Ga2S2Te [I4_1md] / r²SCAN / volume per atom 26 Å^3/atom
(100) BaTi2As2O surface [P4/mmm], BaTiO-terminated, with TiAs2 beneath / r²SCAN / electron work function 2.7 eV
RbMgSbI6 [P312] / r²SCAN / min. optical phonon freq. at Γ (imag. as negative) 24.81 cm-1 / ⟨ε∞⟩ 4.010 / mean long-wavelength refractive index 2.002 / double refraction (ne − no) -0.275
YPt2Al5 [Immm] / r²SCAN / Pt–Al nearest-neighbor distance 2.42 Å / Y–Pt nearest-neighbor distance 3.13 Å